Calculated properties

r²SCAN+DMFT at 600 K with no U on the anions run on Ba3TmRu2O9 (space group P63/mmc) (remark: as a metal, which may be false; 4f levels left out) finished: daylight transmittance at a film thickness of 10 nm from dynamical mean-field theory = 77.5 %, band gap in the paramagnetic state (DMFT optics) = 0.0 eV